| Crystal | Symmetry | System | Theory | Result | measured |
|---|---|---|---|---|---|
| NiY$_2$Ca | P4/mmm, No. 123 | - | DFT-r2SCAN | ΔE$_{hull}$ 88 meV per atom; atomization energy per atom 3.85 eV/atom; D(E$_F$) 0.73 per eV per atom; bare Sommerfeld coefficient 6.84 mJ/(mol K²); crystallographic density D$_x$ 4.09 g/cm3 | - |
| ScYP$_2$ | R$\bar{3}$m, No. 166 | - | PET-OMAD-S (machine-learned potential) | lowest q = 0 optical phonon frequency ν$_{opt}$ (minus sign if imaginary) 170.9 cm^-1; mean linear thermal expansivity at 300 K 10.54 10⁻⁶/K; basal-plane linear expansion coefficient α$_⊥$ at 300 K 11.45 10⁻⁶/K; c-axis coefficient of thermal expansion (CTE) at 300 K 8.712 10⁻⁶/K; macroscopic Grüneisen parameter at 300 K 1.553; heat capacity C$_p$ at 300 K 91.08 J/(mol K) | - |
| Ru2Co3 | - | (001) film, about 13 Å thick ({110} on the underlying cubic axes), with Cu for the outermost Ru | PBEsol+DMFT | γ 57.70 mJ/(mol K²) | - |
| Al$_2$Hf | I4$_1$/amd, No. 141 | - | DFT-r2SCAN | ΔE$_{hull}$ 37 meV per atom; atomization energy per atom 4.99 eV/atom; D(E$_F$) 0.24 per eV per atom; bare Sommerfeld coefficient 1.71 mJ/(mol K²); crystallographic density D$_x$ 7.38 g/cm3; formation enthalpy with spin-orbit coupling -0.475 eV/atom | Al2Hf (P63/mmc): density 7.532 g/cm³ (X-ray) |